## BiInSe₂S (#160)
HSE06+D3 results
magnetic moment: 0.00 μB/formula unit